First-principles data

crystal	symmetry	theory	result
AgCo₂Al₃	P4/mmm	r2SCAN	unit cell volume (6 atoms) 77.45 Å³; volume per atom 12.91 Å³
Sr₄InS₅	I4	r2SCAN+rVV10	unit cell volume (20 atoms) 528.4 Å³
SO₂	Fdd2	PET-OMAD-S (machine-learned potential)	volume of the unit cell (24 atoms) 534.4 Å³; volume per atom 22.27 Å³
SrCa₂PbO	P4/mmm	MACE-MPA-0 (machine-learned potential)	unit-cell volume 125.5 Å³; number of formula units Z 1; volume per atom 25.10 Å³
ordered Na₂AgP₀.₅Sb₀.₅	Amm2	PET-OMat-S (machine-learned potential)	volume of the conventional unit cell (16 atoms) 393.4 Å³
Bi3GaTe6	C2/m	r2SCAN+rVV10	cell volume V (80 atoms) 2766 Å³
Zr₃GeSi₂N₈	Pm	MACE-MPA-0+D3(BJ) (machine-learned potential)	volume of the conventional unit cell (14 atoms) 191.1 Å³
FrAuNpSe₃	Cmcm	r2SCAN+rVV10	unit-cell volume (24 atoms) 725.3 Å³; volume per atom 30.22 Å³
Li₃Sb	Fm3̄m	WC	unit-cell volume 276.6 Å³; number of formula units Z 4
Ni₂Cu₅	C2/m	CHGNet 0.3.0 (machine-learned potential)	cell volume (Z = 2) 159.9 Å³
zinc-blende CdTe	F-43m	PBEsol+D3(BJ)	unit cell volume (Z = 4) 260.9 Å³; volume per atom 32.62 Å³
CaAlCH	R-3m	r2SCAN	unit-cell volume (hexagonal axes, Z = 6) 305.0 Å³
In3GaTe2S2	Pm	PBEsol	volume of the conventional unit cell 212.8 Å³; number of formula units Z 1
SrO₂	Cmcm	PBEsol	volume of the unit cell (Z = 4) 204.3 Å³; volume per atom 17.02 Å³
SiO₂	P6₃22	HSE06	cell volume (Z = 4) 191.0 Å³; volume per atom 15.91 Å³
KMgP	P4/nmm	r2SCAN+rVV10	conventional cell volume 147.5 Å³; number of formula units Z 2
TaVSe₅	I4mm	PET-MAD-S 1.6 (machine-learned potential)	unit-cell volume (Z = 2) 517.4 Å³; volume per atom 36.96 Å³
HfSi2GeS8	Cmm2	HSE06	volume of the conventional unit cell 461.1 Å³; number of formula units Z 2
Ba₂Ir₂InSn₃	Cm	r2SCAN	volume of the unit cell 428.2 Å³; number of atoms in the cell 16; volume per atom 26.76 Å³
NaLuS₂	R3̄m	BLYP	unit cell volume (hexagonal axes, Z = 3) 276.2 Å³; volume per atom 23.02 Å³
Hf₆Al₃CN₂	C2/m	r2SCAN+SOC	unit-cell volume (24 atoms) 381.3 Å³
Ba₃Pb₂Si₃O₁₁	P6̄	r2SCAN	unit cell volume 996.4 Å³; number of atoms in the cell 57; volume per atom 17.48 Å³
MnCoB	Fmmm	r2SCAN	volume of the unit cell (24 atoms) 218.6 Å³
Cu₂CdSnS₂Se₂	C2	HSE06	unit cell volume 740.6 Å³; number of formula units Z 4; volume per atom 23.14 Å³